Simulation summary

formula  symmetry  functional  result
Pd2OCl2  I4_1/amd  r²SCAN  volume of the unit cell 400.8 Å³; number of atoms in the cell 20; volume per atom 20.04 Å³
MgS  Cmcm  LDA  unit cell volume (8 atoms) 151.5 Å³
TlCoCl3  P6_3/mmc  GGA-PBEsol  unit cell volume 226.3 Å³; number of formula units Z 2
Ti2VCN2  I4/mmm  LDA  unit cell volume (Z = 2) 107.3 Å³
In2GaTl2Sb5  Imm2  GGA-PBE  cell volume V (20 atoms) 722.0 Å³
SiTeSe  P21/c  optB86b-vdW  unit-cell volume 362.3 Å³; number of atoms in the cell 12
LaTh3C2As2  R-3m  GGA-PBEsol  cell volume (hexagonal axes, 24 atoms) 544.8 Å³
Ti2V3Cu  R-3m  PET-OMAD-S (machine-learned potential)  conventional cell volume (hexagonal axes) 251.1 Å³; number of formula units Z 3
CsPb2Br5  I4/mcm  PET-OMat-S (machine-learned potential)  unit-cell volume (32 atoms) 1195 Å³; volume per atom 37.35 Å³
Ni3Ir7  C2/m  r²SCAN  unit cell volume (Z = 2) 266.4 Å³
Cs2AuHI6  I4/mmm  r2SCAN+rVV10  unit-cell volume 785.2 Å³; number of atoms in the cell 20
Fe2Pd6Cu  Fmmm  r²SCAN  unit-cell volume (Z = 4) 507.9 Å³
Mn4BC  I422  HSE06  volume of the conventional unit cell 98.09 Å³; number of atoms in the cell 12
ScYAl2O6  P-3m1  GGA-PBEsol  unit-cell volume 109.8 Å³; number of formula units Z 1
Mg2Cd2HgTe5  C2  r2SCAN+D3(BJ)-ATM  unit cell volume 683.7 Å³; number of formula units Z 2
MgIr2Ga  P4/mmm  LDA  unit-cell volume 55.07 Å³; number of atoms in the cell 4
ScGaO3  R-3c  MACE-MPA-0+D3(BJ) (machine-learned potential)  unit-cell volume (hexagonal axes) 312.1 Å³; number of formula units Z 6
BaAg2Se2  I4_1/amd  r²SCAN  cell volume 593.6 Å³; number of formula units Z 4
ordered Hf0.5Zr0.5S2  C2/m  PET-OMAD-S+D3(BJ) (machine-learned potential)  conventional cell volume (24 atoms) 488.3 Å³
ordered Ga0.5Al0.5Sb0.75P0.25  P3m1  PBE+D3(BJ)  conventional cell volume (8 atoms) 214.1 Å³
TiRuO4  P-42_1m  LDA  cell volume V (12 atoms) 121.5 Å³; volume per atom 10.13 Å³
Bi2InS4Cl  C2/m  r²SCAN  volume of the unit cell 386.7 Å³; number of formula units Z 2; volume per atom 24.17 Å³
laurite (RuS2)  -  vdW-DF2  unit cell volume 199.8 Å³; number of formula units Z 4
CrPt6Bi  P4/mmm  LDA  unit cell volume (8 atoms) 124.2 Å³
Cd2LiGe  F-43m  GGA-PBE  conventional cell volume (16 atoms) 320.3 Å³
CoNiCu  P3m1  EAM (force field)  unit cell volume (3 atoms) 33.78 Å³
TmTaO4  P2/c  r²SCAN  cell volume V 142.0 Å³; number of atoms in the cell 12
BaAg2GaSe4  I-42m  r²SCAN  unit-cell volume (16 atoms) 417.2 Å³
Li3NbS3Se  R3m  GGA-PBEsol  unit cell volume (hexagonal axes) 665.9 Å³; number of formula units Z 3
Co3NiAs4  Pm  r²SCAN  unit cell volume (8 atoms) 108.2 Å³
ScPt2Cd  P4/mmm  vdW-DF-cx  cell volume (Z = 1) 68.40 Å³
In4SbP3  P-43m  GGA-PBEsol  unit cell volume 220.5 Å³; number of formula units Z 1